DFT results

Q: What does r²SCAN, Reuss's bound at 300 K give for Ca6TiO8 (Fm-3m)?
A: The Reuss bulk modulus at 300 K by r2SCAN is 109.5 GPa.

Q: What does r²SCAN+rVV10 with HSE06 band edges give for a substitutional iron impurity at the magnesium site in Y2MgSe4 (Fd-3m) (at the chemical potential limit most favorable to the defect)?
A: The formation energy with Fermi level at valence band top (charge +1) is -0.36 eV, the formation energy with Fermi level at valence band top (charge 0) is 0.56 eV and the formation energy with Fermi level at valence band top (charge -1) is 2.90 eV.